DFT results

r²SCAN+U run on SmMn(SeO3)2Cl in P-1 finished: elastic stiffness C11 = 118 GPa, elastic stiffness C12 = 27.7 GPa, elastic stiffness C13 = 36.1 GPa, elastic stiffness C22 = 68.1 GPa, elastic stiffness C23 = 30.1 GPa, elastic stiffness C33 = 78.4 GPa
r²SCAN run on La2Ni3Ru in R-3m finished: elastic stiffness C11 = 157 GPa, elastic stiffness C12 = 109 GPa, elastic stiffness C13 = 99.1 GPa, elastic stiffness C33 = 167 GPa, elastic stiffness C44 = 29.4 GPa, elastic stiffness C14 = 9.5 GPa